Within GGA-PBEsol, CaHMnSb [P4/nmm] (remark: not the ground state) is found to have a cell volume V (Z = 2) of 132.7 Å³.